{"formula": "Hf3Rh4Ni", "sg": "P4/mmm", "xc": "PET-OMat-S (machine-learned potential)", "elastic stiffness coefficient c44 [GPa]": 72.78, "Poisson's ratio (Hill)": 0.371, "polycrystalline longitudinal sound velocity [km s⁻¹]": 4.367, "vt (polycrystal) [km s⁻¹]": 1.978, "θD^el [K]": 262.6}
{"formula": "C16H6O10Ti2", "sg": "I4_122", "case": "at 300 K", "xc": "r2SCAN+rVV10", "median velocity of phonons carrying heat along the best-conducting direction [km s⁻¹]": 2.6}
{"formula": "LiLuOSe", "sg": "P4/nmm", "xc": "r²SCAN", "density-of-states mass of conduction electrons [m₀]": 0.96, "electron effective density of states (Nc) at 300 K [per cm³]": 2.4e+19, "splitting between the lowest and second-lowest conduction bands [eV]": 0.00, "valence-band hole effective mass [m₀]": 0.68, "effective hole mass for density of states calculations [m₀]": 3.2, "effective valence band density of states (300 K) [per cm³]": 1.4e+20}
{"formula": "KAsF6", "sg": "R-3", "xc": "r²SCAN", "Δa/a0 in percent at a ΔV/V0 of 1%": 0.34, "linear strain along c (%) per 1% increase in volume": 0.32}
{"formula": "GaAlAsP", "sg": "R3m", "xc": "r²SCAN", "Ga c-axis RMS displacement at 298 K [angstrom]": 0.088, "root mean square atomic displacement (Ga, ⊥ c, 298 K) [angstrom]": 0.086, "Al c-axis RMS displacement at 298 K [angstrom]": 0.086, "root mean square atomic displacement (Al, ⊥ c, 298 K) [angstrom]": 0.088, "As c-axis RMS displacement at 298 K [angstrom]": 0.082, "root mean square atomic displacement (As, ⊥ c, 298 K) [angstrom]": 0.083}
{"formula": "La4NiPt2", "sg": "C2/m", "xc": "r²SCAN", "L* (CIELAB colour)": 77, "CIELAB a* (+ red, − green)": -2, "color parameter b*": 5, "CIE 1976 a,b chroma": 5}
{"formula": "C15H11NO4S", "sg": "P-1", "xc": "HSE06", "calculated minimum direct band gap [eV]": 3.63, "calculated Eg (with SOC) [eV]": 3.56}
{"formula": "beta-WP2", "case": "valence-band holes", "xc": "r2SCAN + SOC", "remark": "The undoped crystal's own electrons and holes change the coefficient by 10 μV/K or more up to 10²¹ per cm³ at 300 K, up to 10²¹ at 600 K and up to 10²¹ at 900 K, and the second set's often at heavier doping and lower temperature too. Those values hang on the overlap, and on giving electrons and holes the same relaxation time. r2SCAN can close a real gap. HSE06 gives these bands no gap", "S at carrier concentration 1e+18 cm⁻³ and T = 900 K [μV/K]": 0, "S at carrier concentration 1e+19 cm⁻³ and T = 900 K [μV/K]": 0, "S at carrier concentration 1e+20 cm⁻³ and T = 900 K [μV/K]": 0, "S at carrier concentration 1e+21 cm⁻³ and T = 900 K [μV/K]": 4}
{"formula": "Tl2SnTeSe4", "sg": "I4/mcm", "xc": "r2SCAN+rVV10", "calculated Kane energy EP of the lowest direct interband transition [eV]": 0.37}
{"formula": "PrSCl", "sg": "P2_1/c", "xc": "r2SCAN+rVV10", "enthalpy of formation [eV per atom]": -2.55}
{"formula": "Mg2Cu3Ge", "sg": "P6_3/mmc", "xc": "r²SCAN", "ρλ along the worst axis [×10⁻¹⁶ Ω m²]": 21.6}
{"formula": "Ba2(C3O3N3)(OCN)", "sg": "P-1", "case": "at 300 K", "xc": "r²SCAN", "κL ∥ b (within one 100 nm grain) [W/m-K]": 1.0}
{"formula": "Ti2Pd2Au", "sg": "Cmcm", "xc": "r²SCAN", "enthalpy of formation [eV per atom]": -0.58}
{"formula": "HfSi/Si(100), with Y segregation", "xc": "r²SCAN", "interfacial energy [J/m^2]": 1.27}
{"formula": "NbW3Mo6", "sg": "P21/m", "xc": "r²SCAN", "n(Nb 4d) per atom summed over filled states": 4.1, "barycentre of the filled part of the Nb 4d band referenced to the Fermi energy [eV]": -2.56, "n(W 5d) per atom summed over filled states": 4.8, "barycentre of the filled part of the W 5d band referenced to the Fermi energy [eV]": -3.01, "n(Mo 4d) per atom summed over filled states": 5.2, "barycentre of the filled part of the Mo 4d band referenced to the Fermi energy [eV]": -2.84}
{"formula": "Y4Sn3", "sg": "I-43d", "xc": "r²SCAN", "wavelength of the dip in R(λ) [nm]": 480, "reflectance at the local minimum of the reflection spectrum [%]": 39}